DFT results

Ca2 Pb1 (Pnma, no. 62), interstitial H, in the growth environment that most promotes this defect; r2SCAN with HSE06 band edges; formation energy in the +1 charge state with the Fermi level at the valence band maximum 1.40 eV; formation energy in the 0 charge state with the Fermi level at the valence band maximum 0.62 eV; formation energy in the -1 charge state with the Fermi level at the valence band maximum 0.63 eV
Fm-3m CsF(100) on Fm-3m MgO(100); r2SCAN+rVV10 with HSE06 band edges; valence band offset Ev(film) − Ev(substrate) -3.02 eV; conduction band offset Ec(film) − Ec(substrate) -2.37 eV
K1 Pr1 S4 Si1 (P21, no. 4), (001) face, outermost layer K, subsurface S, from the bulk band edges; HSE06 (remark: 4f levels left out); E_vac − E_CBM 1.42 eV
Ge1 Mo1 O6 Sc1 (P42nm, no. 102); r2SCAN+U (remark: without LO-TO splitting); highest phonon wavenumber at q = 0 (without LO–TO splitting) 819 cm⁻¹
Cl8 Li2 Sn1 U1 (P-1, no. 2); r2SCAN+U; average Bader volume per Li atom 3.7 Å^3; average Bader volume per U atom 19.2 Å^3; average Bader volume per Sn atom 23.0 Å^3; average Bader volume per Cl atom 35.6 Å^3
Nb1 Ni1 Ti1 (Fddd, no. 70); r2SCAN; occupation n_3d per Ti atom 2.8; band center ε_3d − EF of occupied Ti states -1.67 eV; occupation n_4d per Nb atom 4.4; band center ε_4d − EF of occupied Nb states -2.08 eV; occupation n_3d per Ni atom 8.7; band center ε_3d − EF of occupied Ni states -2.71 eV
Ir1 Ni3 Si4 Y2 (P-4m2, no. 115); r2SCAN; perceptual lightness L* 74; redness (a*) 2; b* 3; chroma in the CIE L*a*b* colour space 3
HfSn2GeO8 (P2/m); MACE-MPA-0 (machine-learned potential) (remark: without LO-TO splitting); highest phonon wavenumber at q = 0 (without LO–TO splitting) 735 cm⁻¹
O4 Se1 Tl2 (Pnma, no. 62), (101) face; r2SCAN; specific surface energy 0.11 J m-2
perovskite CaZrS3 (Pnma, no. 62), vacant S site, direct coordinates 0.46 0.25 0.63, Wyckoff symbol 4c; r2SCAN with HSE06 band edges (remark: further charges may be stable); E(+2/+1) - E_VBM 2.01 eV; E_CBM - E(+2/+1) 0.01 eV; E(+1/0) - E_VBM 2.02 eV; donor ionization energy (+1/0) 0.00 eV
BaZrF6 (Cmme), +3% biaxial strain in the (001) plane, other dimensions held; HSE06; theoretical energy gap 8.60 eV
MgO2H2(0001) (P-3m1)/CdSe(10-10) (P63mc) interface; r2SCAN+rVV10; work of separation W_sep 0.216 J m-2; d_min (film–substrate) 2.51 angstrom; interfacial dipole energy -0.499 eV